Crystal & Symmetry & System & Theory & Remark & Result \\
\hline
Zr$_3$NbTi$_2$Ge$_4$ & Amm2, #38 & -0.8% biaxial strain in the (100) plane & PET-MAD-S 1.6 (machine-learned potential) & - & atomic volume 17.7 A^3/atom \\
TaW$_2$Ru$_2$ & I4/mmm, #139 & - & PBEsol+SOC & doubtful: it includes the strain energy of another functional's geometry & ΔE$_f$ 0.15 eV/atom \\
ordered MoS$_{0.5}$SeTe$_{0.5}$ & Pm, #6 & +1% biaxial strain in the (001) plane & r2SCAN+D3(BJ) & - & lowest zone-center optical phonon frequency (negative if imaginary) 104.4 cm-1 \\
Hg$_3$VO$_2$F$_6$ & C2/m, #12 & - & HSE & - & maximum absolute local magnetic moment on V (atomic-sphere integration) 0.79 μ_B \\
fluoborite (Mg$_3$(BO$_3$)F$_3$) & - & V$_{\mathrm{O}}$ & r2SCAN with HSE06 band edges & further charges may be stable & ε(+2/+1) − E$_v$ 3.39 eV; E$_c$ − ε(+2/+1) 4.20 eV; ε(+1/0) − E$_v$ 3.95 eV; E$_c$ − ε(+1/0) 3.64 eV; ε(0/-1) − E$_v$ 6.94 eV; E$_c$ − ε(0/-1) 0.65 eV \\
CoCd2 & Fddd & - & BEEF-vdW & - & net magnetic moment μ 0.37 μB/atom \\
WZrSe$_4$ & Cmm2, #35 & - & HSE & - & electronic density of states near the Fermi level (within about 0.2 eV) 0.217 states/eV per atom \\
ordered LaSe$_{0.25}$S$_{0.75}$ & Cmmm, #65 & - & r2SCAN+rVV10 & - & second-order elastic constant C$_{44}$ 21.5 GPa; second-order elastic constant C$_{55}$ 89.3 GPa; second-order elastic constant C$_{66}$ 22.5 GPa \\
CdI2-type HfSe$_2$ & - & at 300 K & r2SCAN+rVV10 & - & median group velocity v$_g$ of the heat carriers in the most thermally resistive direction 1.3 km s⁻¹; median τ of heat-carrying phonons along the direction of lowest κ 84 ps \\
Rb$_4$V$_6$O$_{12}$(TeO$_6$)(TeO$_3$)$_2$ & R-3c, #167 & - & r²SCAN & - & tellurium 5p occupation number per atom 1.5; occupied Te 5p band centre relative to the VBM -4.92 eV; oxygen 2p occupation number per atom 4.8; occupied O 2p band centre relative to the VBM -2.22 eV \\
LaMo$_3$(BO$_3$)$_4$ & R32, #155 & - & r2SCAN+U & - & net magnetic moment μ 0.00 μB/atom \\
amorphous In–O (40 at.% In and 60 at.% O) & - & Ni$_{\mathrm{i}}$, mean over sites & HSE & this method missed its lab check; a learned potential made the glass; often inside a band & ε$_{vert}$(+2→+3) − E$_{VBM}$ -0.42 eV; E$_{CBM}$ − ε$_{vert}$(+2→+3) 2.54 eV \\
AgZnInF$_6$ & P-31c, #163 & hole carriers & r2SCAN + SOC & The holes are so heavy that they may hop rather than move in bands, which the calculation assumes & Seebeck coefficient α for a doping density of 1e+18/cm³ at 300 K 799 uV/K; Seebeck coefficient α for a doping density of 1e+19/cm³ at 300 K 601 uV/K; Seebeck coefficient α for a doping density of 1e+20/cm³ at 300 K 402 uV/K; Seebeck coefficient α for a doping density of 1e+21/cm³ at 300 K 203 uV/K \\
ZnMn$_2$O$_8$ & P-3, #147 & - & HSE & - & theoretical lowest direct bandgap 2.89 eV; theoretical E$_g$ (with SOC) 2.80 eV \\
Ag$_2$CdSiSe$_3$S & Cm, #8 & F$_{\mathrm{Se}}$, site 2a at 0.67 0 0.24, in the growth that favours it most & r2SCAN+rVV10 with HSE06 band edges & further charges may be stable & energy of defect formation with the Fermi level at the gap centre 1.30 eV \\
Sc$_2$Rh$_2$Zn & Immm, #71 & - & r²SCAN & - & atomic volume 17.3 A^3/atom \\